Computed values

* tetragonal Ni<sub>3</sub>P(100) deposited on cubic InP(110): r²SCAN+rVV10 with HSE06 band edges (remark: this method failed a lab check: a barrier's change between two metals on one substrate) Schottky barrier to the conduction band 0.46 eV, Schottky barrier to the valence band 0.92 eV
* Zr2Ni on AlN(10-10): r²SCAN with HSE06 band edges (remark: this method failed its lab check) Schottky barrier to the conduction band 2.64 eV, Schottky barrier to the valence band 2.97 eV
* hexagonal Ta<sub>2</sub>AlC(0001) deposited on cubic ZrOS(110): r²SCAN+rVV10 with HSE06 band edges (remark: this method failed a lab check: a barrier's change between two metals on one substrate) Schottky barrier to the conduction band 0.792 eV, Schottky barrier to the valence band 2.69 eV
* Lu<sub>0.8</sub>Ti<sub>0.2</sub>O<sub>1.6</sub> on a Si substrate: r²SCAN with hybrid band edges (remark: a learned potential made the glass; this method failed its lab check) conduction band offset (CBO, the insulator minus the semiconductor) 1.556 eV, valence band offset (VBO, barrier for holes from the semiconductor into the insulator) 2.899 eV
* PtSi on AlAs(001): r²SCAN with HSE06 band edges (remark: this method failed a lab check: a barrier's change between two contacts on one III–V crystal; this method failed a lab check: a barrier's change between two nitrides or other such compounds on Si or Ge) Schottky barrier to the conduction band 0.97 eV, Schottky barrier to the valence band 1.02 eV
* ScGe on AlGaSb2(001): r²SCAN with HSE06 band edges (remark: this method failed its lab check) Schottky barrier to the conduction band 0.33 eV, Schottky barrier to the valence band 0.51 eV
* marcasite-type NiSb<sub>2</sub>(101) deposited on tetragonal Rb<sub>2</sub>HgO<sub>2</sub>(001): r²SCAN+rVV10 with HSE06 band edges (remark: this method failed a lab check: a barrier's change between two metals on one substrate) Schottky barrier to the conduction band 2.66 eV, Schottky barrier to the valence band 0.736 eV
* B2 ThTe(110) deposited on orthorhombic Si<sub>2</sub>N<sub>2</sub>O(110): r²SCAN+rVV10 with HSE06 band edges (remark: this method failed a lab check: a barrier's change between two metals on one substrate) Schottky barrier to the conduction band 3.92 eV, Schottky barrier to the valence band 2.73 eV
* Pnma Pd3B(010) on Pmc21 AlGaN2(010) [wurtzite (10-10)], fit 4: r²SCAN+rVV10 with HSE06 band edges (remark: this method failed a lab check: a barrier's change between two metals on one substrate) Schottky barrier to the conduction band 2.46 eV, Schottky barrier to the valence band 1.93 eV
* Ti3Pd5 on InGaP2(001): r²SCAN with HSE06 band edges (remark: this method failed its lab check) Schottky barrier to the conduction band 0.72 eV, Schottky barrier to the valence band 1.01 eV
* P42/mnm TaO2(110) on Pm-3m PbTiO3(100): r²SCAN+rVV10 with HSE06 band edges (remark: this method failed a lab check: a barrier's change between two metals on one substrate) Schottky barrier to the conduction band 0.07 eV, Schottky barrier to the valence band 2.64 eV
* hexagonal YSi<sub>2</sub>(10-11) deposited on cubic GeTe(100): r²SCAN+rVV10 with HSE06 band edges (remark: this method failed a lab check: a barrier's change between two metals on one substrate) Schottky barrier to the conduction band 0.25 eV, Schottky barrier to the valence band 0.03 eV